First-principles data

## magnesium aluminate (MgAl2O4) (R3m, rhombohedral)
rigid-ion Morse (force field) results
volume of the unit cell (hexagonal axes, 42 atoms): 389.7 Å³

## MgGeBi2 (R3m, rhombohedral)
r2SCAN+rVV10 results
volume of the unit cell (hexagonal axes): 1393 Å³
number of atoms in the cell: 48
volume per atom: 29.03 Å³

## rutile iridium oxide
r2SCANh results
volume of the unit cell: 63.36 Å³
number of formula units Z: 2
volume per atom: 10.56 Å³

## Sc3NiGa3Ge2 (P-62m, hexagonal)
MACE-MPA-0 (machine-learned potential) results
volume of the unit cell: 154.0 Å³
number of atoms in the cell: 9

## PbCdSn2Se4 (Pmmm, orthorhombic)
LDA results
volume of the unit cell: 201.3 Å³
number of formula units Z: 1

## AuZn2Ge (P4/mmm)
PBEsol results
volume of the unit cell: 63.94 Å³
number of atoms in the cell: 4

## SrB2PbS6 (R-3)
MACE-MPA-0 (machine-learned potential) results
volume of the unit cell (hexagonal axes, 30 atoms): 733.4 Å³
volume per atom: 24.45 Å³

## CsNdS2 (R-3m, rhombohedral)
PBEsol results
volume of the unit cell (hexagonal axes): 356.5 Å³
number of formula units Z: 3

## Mg2CrWO8 (Amm2)
PBE+U results
volume of the unit cell (Z = 2): 319.6 Å³

## ferruccite (sodium tetrafluoroborate) (Cmcm, orthorhombic)
PET-MAD-S 1.6 (machine-learned potential) results
volume of the unit cell (Z = 4): 277.6 Å³
volume per atom: 11.57 Å³

## BaSnF6 (Fm-3m)
PET-MAD-S 1.6 (machine-learned potential) results
volume of the unit cell: 767.3 Å³
number of formula units Z: 4
volume per atom: 23.98 Å³

## Sr2SnZrO6 (I4/m, tetragonal)
MACE-MPA-0 (machine-learned potential) results
volume of the unit cell (Z = 2): 280.7 Å³
volume per atom: 14.04 Å³

## Z-phase NbCrN
optB88-vdW results
volume of the unit cell (Z = 2): 67.92 Å³

## PtPd2 (Cmcm, orthorhombic)
r2SCAN-L results
volume of the unit cell (12 atoms): 184.5 Å³
volume per atom: 15.37 Å³

## LiScS2 (P3m1, trigonal)
SevenNet-l3i5 (machine-learned potential) results
volume of the unit cell (12 atoms): 281.9 Å³

## Sc3NiZn2 (P4/mmm, tetragonal)
r²SCAN results
volume of the unit cell (6 atoms): 104.9 Å³